r2SCAN meta-GGA gives YbZr2H7 (space group I4mm) an interband imaginary permittivity ε″ at 0.5 eV of 58, an interband imaginary permittivity ε″ at 0.75 eV of 34, an interband imaginary permittivity ε″ at 1 eV of 21, an interband imaginary permittivity ε″ at 1.25 eV of 20, an interband imaginary permittivity ε″ at 1.5 eV of 15 and an interband imaginary permittivity ε″ at 2 eV of 10.
r2SCAN meta-GGA predicts that Sc<sub>4</sub>Ru<sub>3</sub>Ge (space group R-3m, no. 166) has an interband imaginary permittivity ε″ at 3 eV of 14 and an interband imaginary permittivity ε″ at 5 eV of 11.
r2SCAN meta-GGA gives Ba<sub>2</sub>CdAl<sub>7</sub> (space group P-4m2, no. 115) an interband imaginary permittivity ε″ at 3 eV of 17 and an interband imaginary permittivity ε″ at 5 eV of 4.3.
r2SCAN meta-GGA predicts that Y<sub>3</sub>Au<sub>4</sub>Zn<sub>4</sub> (space group Immm, no. 71) has an interband imaginary permittivity ε″ at 3 eV of 5.9 and an interband imaginary permittivity ε″ at 5 eV of 7.2.
r2SCAN meta-GGA gives Ca<sub>2</sub>Cu<sub>3</sub>ZnSi<sub>4</sub> (space group P-4m2, no. 115) an interband imaginary permittivity ε″ at 3 eV of 14 and an interband imaginary permittivity ε″ at 5 eV of 8.3.
r2SCAN meta-GGA predicts that Ti<sub>2</sub>CuIn (space group P4/mmm, no. 123) has an interband imaginary permittivity ε″ at 0.5 eV of 27, an interband imaginary permittivity ε″ at 0.75 eV of 30, an interband imaginary permittivity ε″ at 1 eV of 39, an interband imaginary permittivity ε″ at 1.25 eV of 26, an interband imaginary permittivity ε″ at 1.5 eV of 19 and an interband imaginary permittivity ε″ at 2 eV of 20.
r2SCAN+rVV10 predicts that Ba<sub>8</sub>IrPt<sub>3</sub> (space group R-3m, no. 166) has an interband imaginary permittivity ε″ at 3 eV of 5.4 and an interband imaginary permittivity ε″ at 5 eV of 4.4.
r2SCAN meta-GGA predicts that Au<sub>2</sub>GaSn<sub>8</sub> (space group C2/m, no. 12) has an interband imaginary permittivity ε″ at 3 eV of 10 and an interband imaginary permittivity ε″ at 5 eV of 3.6.
r2SCAN meta-GGA gives Y<sub>6</sub>Pd<sub>5</sub>Au (space group Immm, no. 71) an interband imaginary permittivity ε″ at 3 eV of 5.2 and an interband imaginary permittivity ε″ at 5 eV of 12.
r2SCAN meta-GGA predicts that monoclinic ZnPt3B (space group C2/m) has an interband imaginary permittivity ε″ at 0.5 eV of 70, an interband imaginary permittivity ε″ at 0.75 eV of 30, an interband imaginary permittivity ε″ at 1 eV of 22, an interband imaginary permittivity ε″ at 1.25 eV of 18, an interband imaginary permittivity ε″ at 1.5 eV of 19 and an interband imaginary permittivity ε″ at 2 eV of 19.
r2SCAN meta-GGA predicts that ScPd<sub>2</sub> (space group C2/m, no. 12) has an interband imaginary permittivity ε″ at 3 eV of 15 and an interband imaginary permittivity ε″ at 5 eV of 9.4.
r2SCAN meta-GGA gives Ba<sub>2</sub>Pd<sub>6</sub>SiB (space group R-3m, no. 166) an interband imaginary permittivity ε″ at 0.5 eV of 79, an interband imaginary permittivity ε″ at 0.75 eV of 39, an interband imaginary permittivity ε″ at 1 eV of 23, an interband imaginary permittivity ε″ at 1.25 eV of 12, an interband imaginary permittivity ε″ at 1.5 eV of 11 and an interband imaginary permittivity ε″ at 2 eV of 18.